According to PET-OMAD-S (machine-learned potential), Al3PAs2 (space group P3m1, no. 156) has a shear modulus (Hill average) of 37.15 GPa, a Young's modulus (Hill average) of 95.12 GPa, an elastic constant C11 of 130.0 GPa, an elastic constant C12 of 48.07 GPa, an elastic constant C13 of 38.72 GPa and an elastic constant C33 of 138.2 GPa.
According to PET-MAD-S 1.6 (machine-learned potential), Hg8Ge (space group I4/mmm, no. 139) (in the Au8Ge lattice) has a shear modulus (Hill average) of 10.21 GPa, a Young's modulus (Hill average) of 30.07 GPa, an elastic constant C11 of 193.1 GPa, an elastic constant C12 of 177.6 GPa, an elastic constant C13 of 169.1 GPa and an elastic constant C33 of 197.3 GPa.
At the PET-OMAD-S+D3(BJ) (machine-learned potential) level, ZrTiSnS6 (space group R-3) (R-3 order with 100% unlike pairs) (remark: doubtful: it relaxed to a cell whose proportions differ from the given one's by over 8%) shows a shear modulus (Hill average) of 29.45 GPa, a Young's modulus (Hill average) of 73.33 GPa, a highest zone-centre vibration of the computed cell of 369.9 cm⁻¹, an energy relative to the R3 order of -0.410 meV/atom and a Poisson's ratio (Hill average) of 0.245.
At the PET-OMAD-S (machine-learned potential) level, ordered Cu2GeSe1.5S1.5 (space group Pmm2, no. 25) (1/1 SL) shows a shear modulus (Hill average) of 26.68 GPa, a Young's modulus (Hill average) of 71.50 GPa, a Poisson's ratio (Hill average) of 0.340, a longitudinal speed of sound in a polycrystal of 4.597 km/s, a transverse speed of sound in a polycrystal of 2.264 km/s and an elastic Debye temperature of 281.3 K.
According to PET-OMat-S (machine-learned potential), MnCoPt2Ni2 (space group P2) has a shear modulus (Hill average) of 82.91 GPa, a Young's modulus (Hill average) of 217.3 GPa, a highest zone-centre vibration of the computed cell of 283.5 cm⁻¹, a Poisson's ratio (Hill average) of 0.310, a longitudinal speed of sound in a polycrystal of 4.764 km/s and a transverse speed of sound in a polycrystal of 2.499 km/s.
According to MACE-MPA-0 (machine-learned potential), Ni2TiSi6 (space group Immm, no. 71) has a shear modulus (Hill average) of 47.23 GPa, a Young's modulus (Hill average) of 125.4 GPa, a Poisson's ratio (Hill average) of 0.328, a longitudinal speed of sound in a polycrystal of 6.503 km/s, a transverse speed of sound in a polycrystal of 3.291 km/s and an elastic Debye temperature of 454.4 K.
According to EAM (force field), Al2Pt3Co (space group Cm, no. 8) (remark: doubtful: it relaxed to a cell whose proportions differ from the given one's by over 8%) has a shear modulus (Hill average) of 62.19 GPa, a Young's modulus (Hill average) of 169.6 GPa, a highest zone-centre vibration of the computed cell of 329.1 cm⁻¹, a Poisson's ratio (Hill average) of 0.364, a longitudinal speed of sound in a polycrystal of 4.652 km/s and a transverse speed of sound in a polycrystal of 2.154 km/s.
At the PET-OMat-S (machine-learned potential) level, Zn2Ge2Sb3P (space group C2) shows a shear modulus (Hill average) of 28.28 GPa, a Young's modulus (Hill average) of 71.40 GPa, a highest zone-centre vibration of the computed cell of 321.5 cm⁻¹, an energy of mixing from ZnGeP2 and ZnGeSb2 in the I-42d structure of 21.91 meV/atom, a Poisson's ratio (Hill average) of 0.262 and a longitudinal speed of sound in a polycrystal of 4.125 km/s.
At the LDA level, Bi2Se2Te (space group Pm, no. 6) shows a shear modulus (Hill average) of 24.94 GPa, a Young's modulus (Hill average) of 62.42 GPa and a Poisson's ratio (Hill average) of 0.251.
At the MACE-MPA-0 (machine-learned potential) level, Ba2Cu2HfSe5 (space group C2/m) shows a shear modulus (Hill average) of 21.92 GPa, a Young's modulus (Hill average) of 56.52 GPa, a highest zone-centre vibration of the computed cell of 184.8 cm⁻¹, a Poisson's ratio (Hill average) of 0.289, a longitudinal speed of sound in a polycrystal of 3.436 km/s and a transverse speed of sound in a polycrystal of 1.870 km/s.
At the PET-OMAD-S (machine-learned potential) level, Cd2Na2SSe2 (space group C2/m, no. 12) shows a shear modulus (Hill average) of 10.63 GPa, a Young's modulus (Hill average) of 27.82 GPa, a Poisson's ratio (Hill average) of 0.309, a longitudinal speed of sound in a polycrystal of 3.038 km/s, a transverse speed of sound in a polycrystal of 1.598 km/s and an elastic Debye temperature of 179.0 K.
According to PET-OMAD-S (machine-learned potential), YSc5N6 (space group P-3m1, no. 164) has a shear modulus (Hill average) of 156.2 GPa, a Young's modulus (Hill average) of 369.9 GPa, an elastic constant C11 of 400.4 GPa, an elastic constant C12 of 93.43 GPa, an elastic constant C13 of 88.80 GPa and an elastic constant C33 of 410.6 GPa.
According to MACE-MPA-0 (machine-learned potential), SnFe2La (space group P6_3/mmc, no. 194) has a shear modulus (Hill average) of 31.31 GPa, a Young's modulus (Hill average) of 81.53 GPa, an elastic constant C11 of 158.7 GPa, an elastic constant C12 of 80.65 GPa, an elastic constant C13 of 28.56 GPa and an elastic constant C33 of 81.78 GPa.
According to PET-OMat-S (machine-learned potential), AlFeCu2O4 (space group P-3m1, no. 164) has a shear modulus (Hill average) of 71.54 GPa, a Young's modulus (Hill average) of 184.2 GPa, an elastic constant C11 of 261.5 GPa, an elastic constant C12 of 43.05 GPa, an elastic constant C13 of 67.13 GPa and an elastic constant C33 of 481.8 GPa.
At the MACE-MPA-0 (machine-learned potential) level, Nb2MgS6 (space group C2/m, no. 12) (remark: doubtful: it relaxed to a cell whose proportions differ from the given one's by over 8%) shows a shear modulus (Hill average) of 9.11 GPa, a Young's modulus (Hill average) of 23.83 GPa, a Poisson's ratio (Hill average) of 0.308, a longitudinal speed of sound in a polycrystal of 3.388 km/s, a transverse speed of sound in a polycrystal of 1.786 km/s and an elastic Debye temperature of 200.7 K.
According to PET-OMAD-S (machine-learned potential), Cd3BeTe3S (space group R3m, no. 160) has a shear modulus (Hill average) of 16.57 GPa, a Young's modulus (Hill average) of 44.59 GPa, an elastic constant C11 of 75.16 GPa, an elastic constant C12 of 40.39 GPa, an elastic constant C13 of 31.02 GPa and an elastic constant C33 of 78.22 GPa.
At the HSE06+D3(BJ) level, Co2AsPO8 (space group P-1, no. 2) shows a shear modulus (Hill average) of 67.28 GPa, a Young's modulus (Hill average) of 164.4 GPa, a highest zone-centre vibration of the computed cell of 805.0 cm⁻¹, an energy of mixing from CoAsO4 and CoPO4 in the C2/m structure of 5.887 meV/atom and a Poisson's ratio (Hill average) of 0.222.
At the PET-OMat-S (machine-learned potential) level, CoPt2Fe (space group Pmmm, no. 47) shows a shear modulus (Hill average) of 130.9 GPa, a Young's modulus (Hill average) of 239.6 GPa, a Poisson's ratio (Hill average) of -0.085, a longitudinal speed of sound in a polycrystal of 3.896 km/s, a transverse speed of sound in a polycrystal of 2.860 km/s and an elastic Debye temperature of 389.3 K.
At the PET-OMat-S+D3(BJ) (machine-learned potential) level, ordered K2Na0.5Li0.5P (space group C2/m, no. 12) shows a shear modulus (Hill average) of 8.25 GPa, a Young's modulus (Hill average) of 21.77 GPa, a highest zone-centre vibration of the computed cell of 288.1 cm⁻¹, a Poisson's ratio (Hill average) of 0.320, a longitudinal speed of sound in a polycrystal of 4.086 km/s and a transverse speed of sound in a polycrystal of 2.104 km/s.
According to PBEsol, AgTlS (space group P-6m2, no. 187) has a shear modulus (Hill average) of 13.21 GPa, a Young's modulus (Hill average) of 36.38 GPa, an elastic constant C11 of 94.16 GPa, an elastic constant C12 of 75.06 GPa, an elastic constant C13 of 30.20 GPa and an elastic constant C33 of 46.18 GPa.
According to PET-OMAD-S (machine-learned potential), InZnZr2 (space group Pmmm, no. 47) has a shear modulus (Hill average) of 42.79 GPa, a Young's modulus (Hill average) of 112.3 GPa, a Poisson's ratio (Hill average) of 0.312, a longitudinal speed of sound in a polycrystal of 4.511 km/s, a transverse speed of sound in a polycrystal of 2.356 km/s and an elastic Debye temperature of 291.4 K.
According to PET-OMat-S (machine-learned potential), K2TlBr3 (space group Immm) has a shear modulus (Hill average) of 7.21 GPa, a Young's modulus (Hill average) of 18.49 GPa, a Poisson's ratio (Hill average) of 0.282, a longitudinal speed of sound in a polycrystal of 2.505 km/s, a transverse speed of sound in a polycrystal of 1.379 km/s and an elastic Debye temperature of 135.9 K.